Within DFT-r2SCAN, CsNa₂YBi₂ in #164 is found to have a unit cell volume (6 atoms) of 216.6 Å³ and a volume per atom of 36.10 Å³.